Within r²SCAN+rVV10, IrO3Tl (R-3) is found to have a d ln M/d ln V of 5.08 and a bulk modulus (K) of 38.1 GPa.
BrIn3Te4 (Pna21) was studied in hybrid DFT (HSE06), where its computed bandgap energy equals 1.7 eV.
Li3Pu2S6Zr (C2/m) was studied in hybrid DFT (HSE06), where its computed Eg (one spin channel) equals 3.19 eV.
Within DFT (r2SCAN), MnS5Zn4 (P3m1) (at 300 K) is found to have a lattice thermal conductivity (kL) of 19 W/mK, a κ_lat without phonon-isotope scattering of 20 W/mK, a phonon thermal conductivity for a grain size of 100 nm of 7.0 W/mK, a lattice contribution to the thermal diffusivity of 10 mm²/s, a heat capacity at constant volume (Cv) of 1.88 MJ/(m³ K) and a heat-capacity-weighted anharmonic linewidth (% of frequency) of 1.8.
CrH6O6Rb3 (R-3c) was studied in r²SCAN+U, where its density of states effective mass for electrons equals 0.54 m_e, its CB effective density of states at 300 K equals 9.9e+18 cm⁻³, its spacing of the two lowest conduction bands in the spin channel of the CBM equals 0.88 eV, its hole DOS effective mass equals 31 m_e, its effective DOS Nv (T = 300 K) equals 4.4e+21 cm⁻³ and its energy offset ΔE to the next same-spin valence band equals 0.00 eV.
Co9PdV2 (P4/mmm) was studied in DFT (r2SCAN), where its L* (CIELAB colour) equals 84, its CIE 1976 a* coordinate equals 2, its CIELAB b* (+ yellow, − blue) equals 1 and its C* value in CIELAB color space equals 2.
Within r²SCAN+U, CrDyO6Te (P-31c) is found to have a √⟨u_c²⟩ of Dy at 298 K of 0.059 Å, a √⟨u_⊥c²⟩ of Dy at 298 K of 0.069 Å, a √⟨u_c²⟩ of Cr at 298 K of 0.067 Å, a √⟨u_⊥c²⟩ of Cr at 298 K of 0.054 Å, a √⟨u_c²⟩ of Te at 298 K of 0.059 Å and a √⟨u_⊥c²⟩ of Te at 298 K of 0.050 Å.
Within DFT (r2SCAN), AlCo2W3 (Fd-3m) is found to have a calculated density of 14.22 g/cc, an energy relative to competing phases of 240 meV atom⁻¹, a cohesive energy Ec of 6.10 eV atom⁻¹ and a total DOS at the Fermi energy of 0.77 per eV per atom.
Ba2Cu2PSb (P-6m2) was studied in r²SCAN+rVV10, where its principal component of the electric field gradient at the barium site equals -5.77 ×10²¹ V/m², its ηQ(Ba) equals 0.00, its abs(CQ) for Ba equals 32.9 MHz, its maximum barium nuclear quadrupole resonance (NQR) frequency equals 16.5 MHz, its principal component of the electric field gradient at the antimony site equals -4.01 ×10²¹ V/m² and its ηQ(Sb) equals 0.00.
Within DFT (PBEsol), Br3Cl4Cs4ISr2 (Amm2) is found to have an electron band mass of 0.37 m_e.
the OZr3 (11-23) surface (R32) was studied in DFT-LDA, where its surface energy equals 2.1 J m-2.
Within r²SCAN+rVV10, Cr5B3(112) (I4/mcm) on top of Sb2Te3(0001) (R-3m) is found to have a minimum distance across the interface d_min of 2.51 Å and an interface dipole of 0.412 eV.
AlC2Ti5 (P-6m2) was studied in PET-OMAD-S (machine-learned potential), where its E_f equals -0.6 eV atom⁻¹.
Cu3V2F12·12H2O (P-1) was studied in hybrid DFT (HSE06), where its maximum magnitude of the atomic-sphere moment μ(V) equals 1.53 Bohr magnetons and its maximum magnitude of the atomic-sphere moment μ(Cu) equals 0.81 Bohr magnetons.
Ca2Rh (I4/mmm) was studied in r²SCAN+rVV10, where its nearest-neighbour Ca–Rh distance equals 2.94 Å.
Within DFT (r2SCAN), Cu4P5Y2 (I4/mmm) is found to have a L* (CIELAB colour) of 71, a CIE 1976 a* coordinate of 0.00, a CIELAB b* (+ yellow, − blue) of 7 and a C* value in CIELAB color space of 7.
Within r²SCAN+rVV10 with HSE06 band edges, a ZrS2/ZrSe2 van der Waals heterostructure is found to have a conduction-band offset (ZrS2 minus ZrSe2) of -0.0848 eV.
Within hybrid DFT (HSE06), AgAlF5 (Immm) is found to have a maximum magnitude of the atomic-sphere moment μ(Ag) of 0.67 Bohr magnetons.
Within r²SCAN+SOC, CaMg5Bi4 (P-3m1) (remark: The undoped crystal's own electrons and holes change the coefficient by 10 μV/K or more up to 10¹⁹ per cm³ at 300 K, up to 10²⁰ at 600 K and up to 10²⁰ at 900 K, and the second set's often at heavier doping and lower temperature too. Those values, of which some even have their sign reversed, hang on the gap, and on giving electrons and holes the same relaxation time. r2SCAN usually makes a gap too narrow. HSE06 gives these bands no gap) is found to have a thermoelectric power of the undoped crystal at 300 K with density-of-states scattering of 46 uV/K.
Ce2CoNi2 (C2/m) was studied in DFT (r2SCAN), where its n(Ce 5d) per atom summed over filled states equals 2.8, its DOS-weighted average of E − EF over occupied Ce 5d states equals -2.56 eV, its n(Ce 4f) per atom summed over filled states equals 1.1, its DOS-weighted average of E − EF over occupied Ce 4f states equals -1.31 eV, its n(Co 3d) per atom summed over filled states equals 7.8 and its DOS-weighted average of E − EF over occupied Co 3d states equals -2.01 eV.
Within hybrid DFT (HSE06), Ca3Hg2P4 (C2/m) (remark: without LO-TO splitting) is found to have a top zone-centre optical mode of 425 cm^-1.
C6H2N14O4 (P21/c) was studied in r²SCAN+rVV10, where its effective mass of holes at 7° to the c-axis equals 3.4 m_e, its mh at 7° to the (100) plane normal equals 4.3 m_e and its m*h,b equals 5.2 m_e.
Within hybrid DFT (HSE06), sodium bis(oxalato)borate (Cmcm) is found to have a computed smallest valence-to-conduction band separation at the same k-point of 5.46 eV and a computed fundamental gap including spin–orbit effects of 5.41 eV.
Within DFT (r2SCAN), Al2GaY5 (I4/mcm) is found to have an interstitial electron count per f.u. of 0.04.
Ba2CaMg3 (P4/mmm) was studied in DFT (r2SCAN), where its L* (CIELAB colour) equals 79, its CIE 1976 a* coordinate equals -2, its CIELAB b* (+ yellow, − blue) equals -2 and its C* value in CIELAB color space equals 3.
MoNiO9P2 (Pnma) was studied in r²SCAN+U shifted to the HSE06 gap, where its computed absorption onset relative to the band gap equals 0.13 eV, its linear absorption coefficient (direct transitions, 589 nm) equals 0.00 per μm and its photovoltaic efficiency limit of a 0.5 μm film from direct optical transitions equals 12.7 %.
Within DFT (PBEsol), AgNb2 (Fmmm) (on the lattice of Nb2Cu) is found to have a lowest ω_opt(Γ) (< 0 if imaginary) of 108.5 cm^-1.
Within r²SCAN+U+rVV10, TlVBr2F (P4/mmm) is found to have an electron band mass of 0.26 m_e.
Ga4HfSb4Sc3 (I4mm) was studied in DFT (r2SCAN), where its electronic DOS in a window of about ±0.4 eV centered on the Fermi energy equals 0.402 states/eV per atom.
Within DFT (r2SCAN), F24In3Li2NaRh4 (R-3) is found to have a shear modulus of 25 GPa and an elastic modulus of 61 GPa.
CaCuPu2O8 (Cmmm) was studied in r²SCAN shifted to the HSE06 gap, where its computed absorption onset relative to the band gap equals 0.01 eV, its absorption threshold for vertical transitions at α = 10 μm⁻¹ equals 2.53 eV, its linear absorption coefficient (direct transitions, 589 nm) equals 0.00 per μm and its photovoltaic efficiency limit of a 0.5 μm film from direct optical transitions equals 17.5 %.
NbO4Sb (Pnna) was studied in DFT (r2SCAN), where its principal component of the electric field gradient at the niobium site equals 9.29 ×10²¹ V/m², its ηQ(Nb) equals 0.64, its abs(CQ) for Nb equals 71.9 MHz, its maximum niobium nuclear quadrupole resonance (NQR) frequency equals 11.6 MHz, its principal component of the electric field gradient at the antimony site equals -33.8 ×10²¹ V/m² and its ηQ(Sb) equals 0.39.